When RuAl(110)/MgO(110) (rock salt structure) is calculated with r²SCAN+rVV10 with HSE06 band edges, the n-type SBH is 2.82 eV.
We ran DFT (r2SCAN) on CsZnF4 [C2/c] and found that its hole effective mass perpendicular to the bc plane is 2.3 m0, its m*h,b is 3.1 m0 and its hole mass parallel to the c-axis is 3.3 m0.
We ran DFT (r2SCAN) on ScRuGa (011) [Imma] (RuGa2-terminated, with Sc beneath and, on the other side, Sc-terminated, with Ru beneath) and found that its average surface formation energy is 1.93 J/m2 and its average tensile surface stress (τ11 + τ22)/2 is 1.7 N/m.
We ran r²SCAN+rVV10 on Ta2MoTe6 [Cm] and found that its relative change in magnetic moment per unit volumetric strain, (dM/M)/(dV/V) is 5.71 and its modulus of hydrostatic compression is 27.8 GPa.
We ran DFT (r2SCAN) on CrNi14Zn [P4/mmm] and found that its electric field gradient (EFG) Vzz at chromium nuclei is -0.36 ×10²¹ V/m², its quadrupole asymmetry parameter for chromium is 0.00, its magnitude of e²qQ/h at the Cr site is 1.30 MHz, its highest nuclear quadrupole resonance frequency of chromium is 0.651 MHz, its electric field gradient (EFG) Vzz at zinc nuclei is 0.11 ×10²¹ V/m² and its quadrupole asymmetry parameter for zinc is 0.00.
We ran DFT (r2SCAN) on CuTaF6 [I4/m] and found that its effective mass of holes in the a–b plane is 5.7 m0 and its hole mass parallel to the c-axis is 9.2 m0.
We ran DFT (r2SCAN) on an Ag-for-Si substitution (Ag(Si)) in amorphous N57.14Si42.86 (mean over sites) (remark: the same calculation in HSE06 failed its lab check in oxides; a learned potential made the glass) and found that its trap level Et − Ev (0/-1) is 0.41 eV, its trap level Et − Ev (-1/-2) is 1.07 eV, its trap level Et − Ev (-2/-3) is 1.95 eV and its trap level Et − Ev (0/-2) is 0.74 eV.
We ran DFT (r2SCAN) on SrSiO3 [Pna21] (at 600 K) and found that its median phonon group velocity (heat-carrying modes, κ_max direction) is 2.4 km/s and its median relaxation time of heat-carrying phonons along the highest-κ direction is 3.3 ps.
We ran PET-OMat-S (machine-learned potential) on BaAu2BAs [I4mm] and found that its lowest Γ-point phonon frequency excluding acoustic modes (imaginary reported as negative) is 27.87 cm⁻¹.
We ran DFT (r2SCAN) on LaIrAs2 [R-3m] and found that its average Bader volume of La is 21.2 Å³, its average Bader volume of Ir is 20.6 Å³ and its average Bader volume of As is 20.4 Å³.
In experiments on VO(SO4) (phase not stated), the formation enthalpy is -1309 kJ/mol (298 K). We ran r²SCAN+U on VO(SO4) [P4] and found that its formation enthalpy is -1.9 eV atom⁻¹.
We ran DFT (r2SCAN) on GdVO4 [I41/amd] (-0.8% uniaxial strain along [001]) and found that its largest on-site spin moment is 6.751 μ_B, its energy difference ΔE with respect to the unstrained lattice is 0.802 meV/atom and its longitudinal stress in uniaxial tension (+) or compression (−) is -2.200 GPa.
When Mg2NiZn [Fm-3m] is calculated with DFT-PBEsol, the formation enthalpy is -0.1 eV atom⁻¹.
When Cu2ZnAs2S3 [Amm2] is calculated with hybrid DFT (HSE06), the calculated Eg is 0.0 eV.
We ran hybrid DFT (HSE06) on Bi2CuRhO6 [P21/c] and found that its calculated Eg (direct) is 0.89 eV.
We ran hybrid DFT (HSE06) on YPt3P [P4mm] (-3% biaxial strain in the (001) plane) and found that its cell volume per atom is 17 Å3/atom.